NiSbO2 (No. 20), uniaxially strained by +1% along [100]
functional: r²SCAN
average volume per atom: 13.7 Å^3/atom

CuAg2Pd (No. 139)
functional: r²SCAN
average volume per atom: 15.3 Å^3/atom